- Zn$_{12}$ScZrTi$_{4}$O$_{7}$N$_{11}$ in Pc: HSE06 net magnetization 0.00 Bohr magnetons per atom